Simulation summary

Q: What does r2SCAN give for SrRhPdP2 (space group I-4m2)?
A: The reflectivity for light of wavelength 450 nm is 39 %, the reflectivity for light of wavelength 550 nm is 44 %, the reflectivity for light of wavelength 633 nm is 47 % and the reflectivity for light of wavelength 650 nm is 49 %.